Crystal & Symmetry & Functional & Result \\
\hline
rhombohedral Sr3La3YTe8 & R-3m, No. 166 & r²SCAN+rVV10 & N(E_F) with SOC 0.35 per eV per atom \\
monoclinic SrIrSn2 & P2_1/m, No. 11 & DFT (r2SCAN) & real part of the dielectric constant at a wavelength of 633 nm -3.2; imaginary part of the dielectric function at 633 nm 13 \\